Simulation summary

When a (21-30) slab of trigonal Al8P6Te3 (No. 156) is calculated with r²SCAN, the γ_surf is 0.71 J/m^2.
When orthorhombic Y7Au2S2 (No. 44) is calculated with r²SCAN, the magnetic moment is 0.28 μB per atom.
When monazite-type CaSO4 is calculated with r²SCAN, the modulus of rigidity is 37.6 GPa, the E-modulus is 96.9 GPa, the negative ratio of transverse to axial strain is 0.29, the ρ is 3.17 g/cm^3, the K is 75.3 GPa and the A_U is 0.34. Experimentally, CaSO4 (anhydrite, Cmcm) has a shear modulus of 29.1 GPa (isotropic polycrystalline average), a Young's modulus of 87 GPa, a Poisson's ratio of 0.28 (isotropic polycrystalline average), a density of 3 g/cm³ and a bulk modulus of 56 GPa.
When ordered Hf0.5Zr0.5O2 (No. 65) is calculated with SCAN+rVV10, the ΔE (vs. P-4m2 phase) is 29.69 meV per atom.
When the (0001) surface of Sr3C6F5 (P-6m2) is calculated with r²SCAN, the γ_surf is 0.46 J/m^2.
We ran r2SCAN+rVV10 with HSE06 band edges on Se on Zn's site in Y2ZnSe4 (Fd-3m) (in the growth that favours it most) (remark: further charges may be stable) and found that its E_form at the VBM (q = +2) is 1.25 eV, its E_form at the VBM (q = +1) is 1.36 eV and its E_form at the VBM (q = 0) is 1.65 eV.
When monoclinic Pd5B (No. 14) is calculated with r²SCAN, the formation enthalpy is -0.23 eV/atom.
When hexagonal CsCdP (No. 187) is calculated with LDA, the lowest Γ-point phonon frequency excluding acoustic modes (imaginary reported as negative) is 68.87 cm⁻¹.
When orthorhombic InNbO4 (No. 30) (ε_biax = +2.4% in the (001) plane, all other strains zero) is calculated with PBEsol, the lowest Γ-point phonon frequency excluding acoustic modes (imaginary reported as negative) is 113.3 cm⁻¹, the mean electronic dielectric constant ε_∞ is 5.430 and the n_avg (long-wavelength limit, mean over directions) is 2.330.
When 2H-WSe2 (No. 194) (at p = 1 GPa) is calculated with r2SCAN+D3(BJ), the lattice parameter a is 3.289 Å, the cell length c is 12.88 Å, the ρ is 9.406 g/cm^3, the mean NN distance is 2.527 Å, the shortest Se nearest-neighbour distance is 2.527 Å and the maximum distance from Se to its first-shell neighbors is 2.527 Å. In experiments on WSe2 (P63/mmc) at ambient pressure, a = 3.28 Å and the density is 9.2 g/cm³.
We ran r²SCAN on orthorhombic Ca2MgZn2 (No. 71) and found that its position of the reflectivity dip is 420 nm and its dip reflectance is 53 %.
When La6As4P (Cmcm) is calculated with r2SCAN+rVV10, the 5d-projected local density of states at the Fermi level per eV per lanthanum atom is 0.61, the 4f-projected local density of states at the Fermi level per eV per lanthanum atom is 0.060, the 4s-projected local density of states at the Fermi level per eV per arsenic atom is 0.003, the 4p-projected local density of states at the Fermi level per eV per arsenic atom is 0.058 and the 3p-projected local density of states at the Fermi level per eV per phosphorus atom is 0.061.